Within r2SCAN meta-GGA, the (001) surface plane of SrSi₆ (Cmcm) (outermost layer half a layer of Sr, subsurface Si) is found to have an electron work function of 2.88 eV.

The (11-20) surface of Ta2CN (P-6m2) (5.9 Å film) was studied in MS1, where its electron work function equals 4.32 eV.

The (011̄4) surface plane of Sc₃Ru₄Zn₅ (P3̄m1) was studied in r2SCAN meta-GGA, where its electron work function equals 4.09 eV.

The (211) surface of Nb3Al2 (P4/mbm) was studied in r2SCAN meta-GGA, where its electron work function equals 4.40 eV.

The (101) surface plane of ZrNiSi (Pnma) (non-spin-polarized) was studied in r2SCAN meta-GGA, where its electron work function equals 3.41 eV.

The (211) surface plane of Mg₂Pt (I4/mcm) was studied in r2SCAN meta-GGA, where its electron work function equals 3.90 eV.

Within r2SCAN meta-GGA, the (013) surface of MnCo2B (Immm) is found to have an electron work function of 4.66 eV.

The (100) surface plane of RuRh₄Al₅ (P4/mmm) (outermost layer 5 Al, subsurface RuRh₄) was studied in r2SCAN meta-GGA, where its electron work function equals 3.68 eV.

The (110) surface plane of PtHg (P4/mmm) (8.4 Å slab) was studied in HSE06 hybrid DFT (remark: doubtful), where its electron work function equals 4.66 eV.

The (001) surface plane of Zr₃GaC (Cmcm) (outermost layer ZrGa, subsurface Zr) was studied in r2SCAN meta-GGA, where its electron work function equals 3.81 eV.

The (010) surface plane of orthorhombic MoB (outermost layer B, subsurface Mo) was studied in r2SCAN meta-GGA, where its electron work function equals 4.60 eV.

Within r2SCAN meta-GGA, the (101) surface plane of LaPt₂Si₂ (P4/nmm) (outermost layer PtSi, subsurface PtSi and PtSi) is found to have an electron work function of 4.96 eV.